Within PET-OMAD-S (machine-learned potential), Mg₂CdO₃ (space group I4/mmm) is found to have a mean lattice thermal conductivity at 300 K of 5.492 W/(m K), a lattice thermal conductivity across the c axis at 300 K of 6.630 W/(m K), a lattice thermal conductivity along the c axis at 300 K of 3.217 W/(m K) and a mean lattice thermal conductivity at 300 K with a single isotope of each element of 5.559 W/(m K).

YScAlN₃ (space group P3m1) (+2% [0001] uniaxial strain) was studied in PET-OMat-S (machine-learned potential), where its mean lattice thermal conductivity at 300 K equals 5.491 W/(m K), its lattice thermal conductivity across the c axis at 300 K equals 5.450 W/(m K), its lattice thermal conductivity along the c axis at 300 K equals 5.572 W/(m K) and its mean lattice thermal conductivity at 300 K with a single isotope of each element equals 5.491 W/(m K).

AlAsO₄ (space group I-4) was studied in r²SCAN (remark: doubtful: two programs disagree under PBEsol), where its mean lattice thermal conductivity at 300 K equals 8.506 W/(m K), its lattice thermal conductivity across the c axis at 300 K equals 9.537 W/(m K), its lattice thermal conductivity along the c axis at 300 K equals 6.445 W/(m K) and its mean lattice thermal conductivity at 300 K with a single isotope of each element equals 8.509 W/(m K).

Within r²SCAN, CdInSbSe (space group R3m) (remark: doubtful: two programs disagree under PBEsol) is found to have a mean lattice thermal conductivity at 300 K of 5.956 W/(m K), a lattice thermal conductivity across the c axis at 300 K of 5.753 W/(m K), a lattice thermal conductivity along the c axis at 300 K of 6.362 W/(m K) and a mean lattice thermal conductivity at 300 K with a single isotope of each element of 6.015 W/(m K).